DFT results

At the r2SCAN+rVV10 with HSE06 band edges level, monolayer MoS2 on Ca2N (remark: this method failed a lab check: a barrier's change between two contacts, against spectra) shows an electron barrier of 0.316 eV and a hole barrier of 1.76 eV.